Crystal & Symmetry & Method & Area-weighted surface energy of the Wulff shape (MLIP-relaxed slabs, no DFT relaxation) [J/m2] & Wulff area fraction of the main facet family from slabs relaxed with a machine-learning potential but not with DFT [%] & Flatness of the equilibrium crystal shape from slabs relaxed with a machine-learning potential rather than DFT & Elongation of the Wulff polyhedron based on surface slabs relaxed by a machine-learned force field instead of DFT & Wulff shape sphericity (MLIP-relaxed slabs, no DFT relaxation) \\
\hline
In$_2$S$_3$ (indium(III) sulfide) & #60 & a learned potential, on slabs that it relaxed and DFT didn't & 0.60 & 47 & 1.14 & 1.04 & 0.95 \\